Computed values

Calculations on RbLiCuAs in P21/m with PET-MAD-S 1.6 (machine-learned potential) yield a cell volume (8 atoms) of 202.8 Å³.
Calculations on Li₃SiTe₃ in C2/m with r2SCAN+rVV10 yield a cell volume (28 atoms) of 724.9 Å³.